{"compound": "Ca3Ag2Br8", "space_group": "C2/m", "method": "r2SCAN+rVV10", "electron density-of-states effective mass [m0]": 0.49, "electron effective density of states (Nc) at 300 K [per cm³]": 8.6e+18, "CB1–CB2 separation [eV]": 1.22, "hole mass [m0]": 6.0, "m*_DOS,h [m0]": 8.3, "hole effective density of states (Nv) at 300 K [per cm³]": 6e+20}
{"compound": "Ba3P14(010)/ZnO(10-10) junction", "method": "r2SCAN+rVV10", "ideal work of separation [J m⁻²]": 0.711, "minimum interfacial distance [Å]": 1.65, "interfacial dipole energy [eV]": 0.551}
{"compound": "tetragonal Ti8Cr", "space_group": "I4/mmm, #139", "method": "r²SCAN", "cell volume per atom [Å3/atom]": 16.5}
{"compound": "Ru-1212 (Sr2GdCu2RuO8)", "space_group": "P4/mbm, #127", "method": "r2SCAN+U", "EFG tensor eigenvalue Vzz for Sr [×10²¹ V/m²]": 1.44, "EFG asymmetry parameter η at the Sr site": 0.44, "absolute value of the nuclear quadrupole coupling constant of strontium [MHz]": 10.6, "highest Sr NQR frequency [MHz]": 1.74, "EFG tensor eigenvalue Vzz for Gd [×10²¹ V/m²]": -7.29, "EFG asymmetry parameter η at the Gd site": 0.20}
{"compound": "HfSe2", "space_group": "P21/c", "method": "LDA", "cell volume per atom [Å3/atom]": 21.7}
{"compound": "LaRhAs", "space_group": "I41md", "method": "r²SCAN", "interband ε2 at 0.5 eV": 27, "interband ε2 at 0.75 eV": 15, "interband ε2 at 1 eV": 21, "interband ε2 at 1.25 eV": 25, "interband ε2 at 1.5 eV": 17, "interband ε2 at 2 eV": 21}
{"compound": "Ta2MoCo9", "space_group": "P4/mmm", "method": "r²SCAN", "interband ε2 at 0.5 eV": 26, "interband ε2 at 0.75 eV": 26, "interband ε2 at 1 eV": 33, "interband ε2 at 1.25 eV": 42, "interband ε2 at 1.5 eV": 47, "interband ε2 at 2 eV": 50}
{"compound": "trigonal CaY3Te3I2", "space_group": "P3m1, #156", "method": "r2SCAN+rVV10", "magnetic moment per atom [μB per atom]": 0.00}
{"compound": "Li2MnGeCl6", "space_group": "R3", "method": "r2SCAN+U", "computed band gap [eV]": 3.76}
{"compound": "Ca2Ge", "space_group": "Fm-3m", "system": "-0.75% biaxial strain in the (001) plane", "method": "PET-OMat-S (machine-learned potential)", "E(ε) − E(0) [meV per atom]": 0.950, "mean in-plane stress σ∥ (positive = tensile) [GPa]": -0.648}
{"compound": "Y6P3TeS2", "space_group": "C2/m", "method": "r²SCAN", "average Bader charge of Y [e]": 1.79, "average Bader charge of P [e]": -2.05, "average Bader charge of Te [e]": -1.42, "average Bader charge of S [e]": -1.57}
{"compound": "LaCu3Ga2", "space_group": "Cmmm", "method": "r²SCAN", "bulk modulus K [GPa]": 103}
{"compound": "Li2AgPtCl8", "space_group": "P-1", "method": "HSE06", "computed direct band gap [eV]": 1.38}
{"compound": "Si", "system": "palladium substitutional", "method": "HSE06", "(+2/+1) charge transition level above the VBM [eV]": 0.05, "(+2/+1) charge transition level below the CBM [eV]": 1.09, "(+1/0) charge transition level above the VBM [eV]": 0.36, "(+1/0) charge transition level below the CBM [eV]": 0.79, "(0/-1) charge transition level above the VBM [eV]": 0.85, "(0/-1) charge transition level below the CBM [eV]": 0.29, "expt.": "Si (Fd-3m): defect level above the valence band = 0.08 eV (for Pd, double donor, substitutional), defect level above the valence band = 0.32 eV (for Pd, donor, atomic configuration uncertain, Hall effect or DLTS), defect level above the valence band = 0.32 eV (for Pd, donor, defect configuration uncertain, Hall effect or DLTS), defect level above the valence band = 0.34 eV (for Pd, acceptor, deep level), defect level below the conduction band = 0.22 eV (single crystal, for Pd, acceptor)"}
{"compound": "orthorhombic MnP", "space_group": "Pnma, #62", "method": "r²SCAN", "mass density [g cm⁻³]": 5.44, "cohesive energy Ec [eV per atom]": 3.86, "DOS at the Fermi level [per eV per atom]": 0.33, "expt.": "density = 5.706 g/cm³ (X-ray)"}
{"compound": "orthorhombic Ba3YSe4", "space_group": "Cmmm, #65", "method": "r2SCAN+rVV10", "unscreened free-electron (Drude) plasma energy [eV]": 3.07, "unscreened plasma energy (minimum over polarisation directions) [eV]": 2.93, "energy of the lowest plasmon mode [eV]": 1.34, "threshold photon energy ħω_ib for interband absorption [eV]": 0.62, "extent of the optically clear region above the plasmon energy [eV]": 1.79, "solar absorptivity of the opaque material [%]": 72}